diamond NV⁻ center under an applied strain of (+2, +0.6, 0)%
functional: r2SCAN hyperfine tensor
dipolar hf parameter b (¹³C, C1): 28.9 MHz

NV⁻ center in 3C-SiC with Ge at the cap site and Sn at both the side and back sites under (0, +2, +2)% strain
functional: r2SCAN hyperfine tensor
dipolar hf parameter b (¹³C, C1): 20.0 MHz